Calculated properties

crystal, symmetry, theory, result
LaYO2(O2), Cm, "r²SCAN, of the electrons alone, at long wavelengths", birefringence 0.110; index of refraction 2.010
C12H21NO3S, P21, r²SCAN+rVV10 shifted to the HSE06 gap, refractive index n (λ → ∞) 1.61; ε_∞ 2.59; refractive index n (λ = 589 nm) 1.62; double refraction at long wavelengths 0.041; 589 nm birefringence 0.043; Abbe coefficient 58